Simulation summary

formula, space group, system, functional, result
Ni2PdSe2, No. 139, -, r2SCAN meta-GGA, volume 15.7 Å3/atom
CaCu5In, No. 119, -, r2SCAN meta-GGA, CIELAB lightness L* 85; a* coordinate in CIELAB color space 6; CIELAB b* 13; chroma C* 14
TiAgAl2(110) surface, No. 99, 10.5 Å thick layer, DFT (PBEsol), average DOS within approximately ±0.2 eV of the Fermi level 0.655 states/eV per atom
Mn2Zn6Al, Fmmm, -, r2SCAN meta-GGA, manganese 3d occupation number per atom 5.9; Mn 3d-band center vs. EF (occupied states) -2.62 eV; zinc 3d occupation number per atom 10; Zn 3d-band center vs. EF (occupied states) -7.80 eV; aluminum 3p occupation number per atom 3.3; Al 3p-band center vs. EF (occupied states) -3.98 eV